Simulation summary

With r2SCAN+rVV10, we obtain for ordered RbMg0.5Zn0.5Cl3 (space group R-3m, #166) a unit-cell volume (hexagonal axes, 60 atoms) of 1484 Å³. With PET-OMat-S (machine-learned potential), we obtain for NiSbSn (space group R-3m, #166) a volume of the unit cell (hexagonal axes, Z = 6) of 382.9 Å³. Calculations on AgInSeS (space group I2_12_12_1, #24) with r²SCAN yield a volume of the conventional unit cell (Z = 4) of 419.6 Å³ and a volume per atom of 26.23 Å³. With r2SCAN+rVV10, we obtain for Pt2InSe3 (space group P-3m1, #164) a cell volume of 253.3 Å³ and a number of atoms in the cell of 12. Calculations on VNi3B4 (space group P6_3/m, #176) with GGA-PBE yield a unit-cell volume of 136.8 Å³, a number of atoms in the cell of 16 and a volume per atom of 8.550 Å³. With GGA-PBE, we obtain for HfZrN2 (space group P4/mmm, #123) a unit cell volume of 47.66 Å³, a number of formula units Z of 1 and a volume per atom of 11.92 Å³. Calculations on Hf2SnS4Se2 (space group P3m1, #156) with HSE06+D3 yield a volume of the unit cell (9 atoms) of 216.0 Å³. With DFT-LDA, we obtain for antifluorite Na2Se (space group Fm-3m) a unit-cell volume of 294.4 Å³ and a number of atoms in the cell of 12. Calculations on K2Na3TlO4 (space group Pnnm, #58) with r²SCAN yield a cell volume V (Z = 4) of 676.0 Å³. Calculations on NiRu2Pt2 (space group I4/mmm, #139) with r²SCAN yield a unit cell volume of 137.0 Å³ and a number of atoms in the cell of 10. With MACE-MPA-0 (machine-learned potential), we obtain for ordered PbHgS1.5Se0.5 (space group R3m, #160) a volume of the conventional unit cell (hexagonal axes, 24 atoms) of 783.7 Å³. With MACE-MPA-0 (machine-learned potential), we obtain for cubic perovskite BiAlO3 a cell volume V (5 atoms) of 55.16 Å³. With r²SCAN, we obtain for ordered SmMg1.5Zn0.5 (space group R-3m, #166) a cell volume V (hexagonal axes) of 439.7 Å³ and a number of atoms in the cell of 18. Calculations on La4Co2Sn5 (space group C2/m, #12) with r²SCAN yield a unit cell volume (22 atoms) of 590.3 Å³. Calculations on MgTi3Co4 (space group R-3m, #166) with SevenNet-0 (machine-learned potential) yield a conventional cell volume (hexagonal axes, Z = 3) of 321.5 Å³. Calculations on HfTi2SiO8 (space group C2/m, #12) with MACE-MPA-0 (machine-learned potential) yield a unit-cell volume (24 atoms) of 249.4 Å³ and a volume per atom of 10.39 Å³. With GGA-PBE, we obtain for La2RuON2 (space group Imm2, #44) a unit cell volume (Z = 2) of 184.1 Å³. Calculations on Sr3Ca3GeO8 (space group C2/m, #12) with r²SCAN yield a conventional cell volume (30 atoms) of 460.6 Å³. With PET-OMat-S (machine-learned potential), we obtain for HfZr2WO8 (space group P-4m2, #115) a cell volume V (Z = 1) of 133.9 Å³. With r²SCAN, we obtain for HfMo3N4 (space group P-3m1, #164) a unit-cell volume of 83.40 Å³ and a number of atoms in the cell of 8. With MACE-MPA-0 (machine-learned potential), we obtain for ordered Mg0.25Zn0.75O (space group Cm, #8) a unit-cell volume of 197.4 Å³, a number of atoms in the cell of 16 and a volume per atom of 12.34 Å³. With GGA-PBEsol, we obtain for Sc5In4Tl (space group P4/mmm, #123) a unit-cell volume (Z = 1) of 217.4 Å³. Calculations on PbSnSe2 (space group R-3m, #166) with PBEsol+SOC yield a conventional cell volume (hexagonal axes, 12 atoms) of 326.2 Å³. Calculations on TiSi3C4 (space group P3m1) with GFN1-xTB (tight binding) yield a unit-cell volume of 90.46 Å³, a number of atoms in the cell of 8 and a volume per atom of 11.31 Å³. Calculations on ordered InP0.25As0.25Sb0.5 (space group Aem2, #39) with PET-OMAD-S (machine-learned potential) yield a conventional cell volume (32 atoms) of 972.9 Å³. With GGA-PBEsol, we obtain for Ba4PI5 (space group C2/m) a unit-cell volume (Z = 2) of 920.3 Å³. Calculations on MgCuP (space group P6_3mc, #186) with PET-OMat-S (machine-learned potential) yield a unit cell volume of 90.72 Å³ and a number of formula units Z of 2. Calculations on Mg2YNbO6 (space group R3, #146) with SevenNet-0 (machine-learned potential) yield a volume of the unit cell (hexagonal axes) of 362.9 Å³ and a number of atoms in the cell of 30. With r²SCAN, we obtain for Li2Al2Si3O10·2H2O (space group Fdd2, #43) a unit-cell volume (Z = 8) of 2109 Å³. Calculations on Ba2PdI2 (space group P-3m1, #164) with r2SCAN+rVV10 yield a cell volume (5 atoms) of 216.3 Å³. Calculations on ordered MgSe0.2S0.6Te0.2 (space group Cm, #8) with PET-OMAD-S (machine-learned potential) yield a unit cell volume (20 atoms) of 393.4 Å³. With r2SCAN+rVV10, we obtain for PdGeTe (space group P2_13, #198) a unit cell volume of 250.0 Å³ and a number of formula units Z of 4.